Simulation summary

monoclinic KNa2CrF6 in P21/c by r²SCAN+U → d_NN(Cr–F) 1.90 angstrom, d_NN(Na–F) 2.25 angstrom, d_NN(K–F) 2.44 angstrom
monoclinic Nb2V4Zn3N3 in C2/c by DFT-r2SCAN → d_NN(V–N) 1.93 angstrom, d_NN(Nb–N) 2.21 angstrom, smallest zinc–zinc separation d_min 2.53 angstrom
(ClF2)(AsF6) in C2/c by r²SCAN+rVV10 → d_NN(Cl–F) 1.58 angstrom, d_NN(As–F) 1.72 angstrom
monoclinic Ba3PdSn3 in C2/m by DFT-r2SCAN → d_NN(Pd–Sn) 2.68 angstrom, smallest tin–tin separation d_min 2.97 angstrom, d_NN(Ba–Pd) 3.47 angstrom, d_NN(Ba–Sn) 3.52 angstrom
triclinic C13H14O4 in P-1 by r²SCAN+rVV10 → d_NN(H–O) 0.97 angstrom, d_NN(C–H) 1.07 angstrom, smallest carbon–carbon separation d_min 1.20 angstrom, d_NN(C–O) 1.23 angstrom
BaAgZn3 in Fmm2 by DFT-r2SCAN → smallest zinc–zinc separation d_min 2.59 angstrom, d_NN(Ag–Zn) 2.69 angstrom, d_NN(Ba–Ag) 3.43 angstrom
trigonal BaYNi2P2 in P-3m1 by DFT-r2SCAN → d_NN(Ni–P) 2.27 angstrom, d_NN(Y–P) 2.95 angstrom, d_NN(Ba–Ni) 3.31 angstrom
monoclinic C13H19AlCl2N2 in C2/c by r²SCAN+rVV10 → d_NN(H–C) 1.08 angstrom, d_NN(N–C) 1.34 angstrom, smallest carbon–carbon separation d_min 1.39 angstrom, d_NN(N–Al) 1.89 angstrom, d_NN(Al–Cl) 2.12 angstrom
hexagonal YIrAs in P-62m by DFT-r2SCAN → d_NN(Ir–As) 2.61 angstrom, d_NN(Y–As) 2.83 angstrom
orthorhombic BiCuPdTe3 in P212121 by r²SCAN+rVV10 → d_NN(Cu–Te) 2.52 angstrom, d_NN(Pd–Te) 2.61 angstrom, d_NN(Bi–Te) 3.01 angstrom
cubic ThIrSb in F-43m by r²SCAN+rVV10 → d_NN(Ir–Sb) 2.91 angstrom, d_NN(Th–Ir) 2.91 angstrom
orthorhombic Sr4CaPd2 in Ima2 by DFT-r2SCAN → d_NN(Sr–Pd) 2.98 angstrom, d_NN(Ca–Pd) 3.03 angstrom
rhombohedral PdRhSe3 in R-3 by DFT-r2SCAN → d_NN(Rh–Se) 2.48 angstrom, d_NN(Pd–Se) 2.54 angstrom
rhombohedral Ag3ZnCr8Se16 in R3m by DFT-r2SCAN → d_NN(Zn–Se) 2.46 angstrom, d_NN(Cr–Se) 2.51 angstrom, d_NN(Ag–Se) 2.54 angstrom
Zr2Zn2C in R-3m by DFT-r2SCAN → d_NN(Zr–C) 2.30 angstrom, smallest zinc–zinc separation d_min 2.58 angstrom
tetragonal BaMg2Ag4 in I4/mmm by DFT-r2SCAN → smallest silver–silver separation d_min 2.81 angstrom, smallest magnesium–magnesium separation d_min 2.90 angstrom, d_NN(Ba–Ag) 3.21 angstrom
orthorhombic LaMg2Zn in Cmcm by DFT-r2SCAN → d_NN(Mg–Zn) 2.77 angstrom, d_NN(La–Zn) 3.13 angstrom
rhombohedral NaPb2InCl6 in R3 by r²SCAN+rVV10 → d_NN(Pb–Cl) 2.80 angstrom, d_NN(Na–Cl) 2.85 angstrom, d_NN(In–Cl) 3.07 angstrom
triclinic MnNi4Zn7 in P-1 by DFT-r2SCAN → smallest zinc–zinc separation d_min 2.46 angstrom, d_NN(Ni–Zn) 2.48 angstrom, d_NN(Mn–Ni) 2.54 angstrom
cubic CuNi2Se4 in Fd-3m by DFT-r2SCAN → d_NN(Cu–Se) 2.37 angstrom, d_NN(Ni–Se) 2.42 angstrom
tetragonal Y6CoZn in I4/mmm by DFT-r2SCAN → d_NN(Y–Co) 3.02 angstrom, d_NN(Y–Zn) 3.02 angstrom, smallest yttrium–yttrium separation d_min 3.39 angstrom
monoclinic La3BiPN in P21/m by r²SCAN+rVV10 → d_NN(La–N) 2.24 angstrom, d_NN(La–P) 2.86 angstrom, d_NN(La–Bi) 3.28 angstrom
orthorhombic Sc6Ni5Zn in Cmmm by DFT-r2SCAN → d_NN(Sc–Ni) 2.70 angstrom, d_NN(Sc–Zn) 2.78 angstrom
triclinic Li2BaPtCl8 in P-1 by r²SCAN+rVV10 → d_NN(Pt–Cl) 2.32 angstrom, d_NN(Li–Cl) 2.34 angstrom, d_NN(Ba–Cl) 3.09 angstrom